First-principles data

indium gallium aluminum sulfide (InGa2AlS6) (C2/c, no. 15) by SevenNet-l3i5+D3(BJ) (machine-learned potential) => unit-cell volume 808.5 Å³, number of atoms in the cell 40
stannite-type Cu2CdSiTe4 by DFT-PBEsol => unit cell volume (16 atoms) 437.7 Å³